Computed values

Crystal & Symmetry & Theory & Result \\
\hline
CsRbZnBr$_4$ & P2$_1$/m, no. 11 & r2SCAN+rVV10 & hole mass (along b) 0.42 m_e; hole mass (at 10° from a) 6.6 m_e; hole mass (at 10° from the normal to the ab plane) 11 m_e \\
FeC$_6$H$_2$O$_4$N$_2$·2H$_2$O & P$\bar{1}$, no. 2 & r2SCAN+rVV10 & hole mass (at 4° from c) 2.8 m_e; hole mass (at 10° from a) 22 m_e \\
orthorhombic Cs₂Pt₃US₆ (cesium platinum uranium sulfide) & Fmmm & r2SCAN+rVV10 & hole mass (along c) 6.0 m_e; hole mass (along b) 7.1 m_e; hole mass (along a) 8.0 m_e \\
Na3CrN3 & Cmc21 & r2SCAN & hole mass (along c) 2.0 m_e; hole mass (along b) 2.0 m_e; hole mass (along a) 37 m_e \\